compound, symmetry, functional, Ti 3d partial density of states at the Fermi level per eV per Ti atom, Cr 3d partial density of states at the Fermi level per eV per Cr atom, P 3p partial density of states at the Fermi level per eV per P atom
TiCr6P4, P-6m2, r²SCAN, 0.61, 0.53, 0.092